Calculated properties

Ru₂Pt [No. 164]; r2SCAN; cell volume 84.90 Å³; number of atoms in the cell 6
hexagonal diamond Sn [P63/mmc]; PBE; cell volume 146.9 Å³; number of atoms in the cell 4
Zr₂NbCo₂ [No. 71]; BEEF-vdW; cell volume (Z = 2) 171.4 Å³
WV₂S₄Se₂ [No. 156]; BEEF-vdW; cell volume (Z = 1) 185.3 Å³